Computed values

When cubic Gd3Bi5O12 (No. 217) is calculated with r²SCAN, the total spin moment is 7.0 μB/formula unit. We ran r2SCAN+rVV10 on stannite Cu2HgGeS4 (I-42m) and found that its net magnetic moment is 0.00 μB per formula unit. When hexagonal SrIn2P2 (No. 194) is calculated with r2SCAN+rVV10, the total magnetic moment is 0.00 μB/formula unit. When Na6O(PO4)(OH) (P213) is calculated with r²SCAN, the magnetic moment is 0.00 μB/formula unit. We ran r²SCAN on trigonal Ba2SrFe3O9 (No. 164) (remark: another spin order may be lower) and found that its total magnetic moment per formula unit is 11.99 μB. When tetragonal MoCo8 (No. 139) is calculated with HSE, the net magnetic moment is 15.74 μB/formula unit. When tetragonal LaOs2As2 (No. 139) is calculated with r²SCAN, the total spin moment per formula unit is 0.00 μB. When monoclinic Rb2Ca2O3(O2)5 (No. 6) is calculated with GGA-PBE, the total spin moment per formula unit is 0.00 μB.